Simulation summary

When H₂KPS₄ (space group I222) is calculated with DFT-r2SCAN, the calculated band gap is 2.79 eV.
When As₂CsK₂Rb₃ (space group P3m1) (under uniaxial strain of -1% in the [0001] direction) is calculated with rev-vdW-DF2, the calculated band gap is 0.00 eV.